We ran r2SCAN meta-GGA on La₂Ir₃GaGe₄ [P4̄m2] and found that its computed band gap is 0.00 eV.